First-principles data

[r2SCAN] YNi12B6 [R-3m]: permittivity at 633 nm (ε1) = -5.4, permittivity at 633 nm (ε2) = 17